r2SCAN predicts that TmBi2O4I (P4/mmm, #123) (at 600 K) has a cutoff frequency for 50% of the phonon heat transport of 63 cm^-1 and a cutoff frequency for 90% of the phonon heat transport of 313 cm^-1. r²SCAN and r²SCAN+rVV10 predicts that MgInGaSe4 (I-4, #82) has an ordinary refractive index of 2.449 and a refractive index for light polarized along the c axis of 2.493. LMBJ predicts that In2O3 (C2/m, #12) has a theoretical Eg^dir of 3.200 eV. In experiments on In2O3 (cubic, Ia-3), the band gap is 2.8 eV. HISS predicts that WPtRh (P4/nmm) has a lowest ω_opt(Γ) (< 0 if imaginary) of 41.39 cm^-1. r²SCAN+U gives Bi2NiSbO8 (Cmmm, #65) a B0 of 163 GPa. r2SCAN predicts that the Mössbauer hyperfine parameters of 193Ir in YIrZn2 (Pnma, #62) has an Ir Mössbauer shift δ (w.r.t. Ir metal) of 0.89 mm/s. r²SCAN+U predicts that CaFeF5 (C2/c, #15) has a splitting between the top valence band and the next same-spin band of 0.02 eV. r²SCAN with HSE06 band edges gives the V_Ba defect in double perovskite Ba2ScSbO6 (in the growth that favours it most) (remark: further charges may be stable) a formation energy (EF = Eg/2) of 0.31 eV.